We ran r²SCAN on AlCoV6 (space group Pm-3) and found that its enthalpy of formation is -0.16 eV per atom.